{"formula": "Ni6Mg2B", "sg": "Fm-3m", "xc": "r2SCAN meta-GGA", "ε′(633 nm)": -6.5, "ε″(633 nm)": 17}
{"formula": "MgPd2Sb", "sg": "P4/mmm", "xc": "r2SCAN meta-GGA", "ε′(633 nm)": -5.7, "ε″(633 nm)": 7.0}
{"formula": "CoCrHf", "sg": "Imma", "xc": "r2SCAN meta-GGA", "ε′(633 nm)": 4.7, "ε″(633 nm)": 27}
{"formula": "Ga3Pd4Ca2Ge", "sg": "P-4m2", "xc": "r2SCAN meta-GGA", "ε′(633 nm)": -15, "ε″(633 nm)": 12}
{"formula": "Fe7Zn", "sg": "Fm-3m", "xc": "r2SCAN meta-GGA", "ε′(633 nm)": -7.0, "ε″(633 nm)": 18}
{"formula": "Ga8Pd3La3", "sg": "Immm", "xc": "r2SCAN meta-GGA", "ε′(633 nm)": 1.3, "ε″(633 nm)": 31}
{"formula": "GaRhRuFe", "sg": "F-43m", "xc": "r2SCAN meta-GGA", "ε′(633 nm)": 10, "ε″(633 nm)": 33}
{"formula": "Mg8Ir", "sg": "I4/mmm", "xc": "r2SCAN meta-GGA", "ε′(633 nm)": -14, "ε″(633 nm)": 21}
{"formula": "Cu2PdY3", "sg": "P4/mmm", "xc": "r2SCAN meta-GGA", "ε′(633 nm)": -4.1, "ε″(633 nm)": 6.5}
{"formula": "HgPdSm", "sg": "P-62m", "xc": "r2SCAN meta-GGA", "ε′(633 nm)": -1.7, "ε″(633 nm)": 15}
{"formula": "AlHf3N", "sg": "Cmcm", "xc": "r2SCAN meta-GGA", "ε′(633 nm)": 4.8, "ε″(633 nm)": 19}
{"formula": "AlFe4Zr", "sg": "F-43m", "xc": "r2SCAN meta-GGA", "ε″(633 nm)": 25}
{"formula": "CoLa4Sb2", "sg": "I4/mmm", "xc": "r2SCAN+rVV10", "ε′(633 nm)": 6.1, "ε″(633 nm)": 12}
{"formula": "Mo2Y3N6", "sg": "I4/mmm", "xc": "r2SCAN meta-GGA", "ε′(633 nm)": 3.5, "ε″(633 nm)": 3.7}
{"formula": "AuPd3YB", "sg": "P6/mmm", "xc": "r2SCAN meta-GGA", "ε′(633 nm)": -9.5, "ε″(633 nm)": 15}
{"formula": "half-Heusler BiPtDy", "xc": "r2SCAN meta-GGA", "ε′(633 nm)": 18, "ε″(633 nm)": 20}
{"formula": "Y8Si3Te4S", "sg": "R-3m", "xc": "r2SCAN+rVV10", "ε′(633 nm)": 5.5, "ε″(633 nm)": 10}
{"formula": "SnZn2Ca3", "sg": "Cmmm", "xc": "r2SCAN meta-GGA", "ε′(633 nm)": -7.1, "ε″(633 nm)": 13}
{"formula": "Y2IrGa", "sg": "P4/mmm", "xc": "r2SCAN meta-GGA", "ε′(633 nm)": 2.0, "ε″(633 nm)": 14}
{"formula": "Au4YSi2", "sg": "Cmmm", "xc": "r2SCAN meta-GGA", "ε′(633 nm)": -3.1, "ε″(633 nm)": 16}
{"formula": "Cu4PdS4", "sg": "I-42m", "xc": "r2SCAN meta-GGA", "ε′(633 nm)": -4.1, "ε″(633 nm)": 3.6}
{"formula": "NpNi2Ge2", "sg": "I4/mmm", "xc": "r2SCAN meta-GGA", "ε′(633 nm)": 0.11, "ε″(633 nm)": 12}
{"formula": "SrCu2ZnAl", "sg": "Imm2", "xc": "r2SCAN meta-GGA", "ε′(633 nm)": -17, "ε″(633 nm)": 14}
{"formula": "Bi8Ni3La4", "sg": "P-4m2", "xc": "r2SCAN+rVV10", "ε′(633 nm)": 1.5, "ε″(633 nm)": 10}